First-principles data

Sn4BiNa11O16 (P2) was studied in HSE, where its calculated energy band gap equals 1.69 eV.
Within r²SCAN, Mg14CoFeO16 (P4/mmm) is found to have a molecular-field ordering temperature of 212 K, a Weiss constant θ of -191 K, a spin-wave bandwidth of 32 meV and a maximum spin wave speed c_max of 19 km s⁻¹.